First-principles data

HfZrSeS5 (space group Pm, #6) by r2SCAN meta-GGA => magnetic moment 0.00 μB/formula unit